Formula & Space group & Theory & Result \\
\hline
Dy3CuSnSe7 & P63 & r2SCAN+rVV10 & cell volume V 571.2 Å³; number of formula units Z 2 \\
cubic GaAuLi2 & F-43m & PBE & cell volume V (Z = 4) 244.6 Å³ \\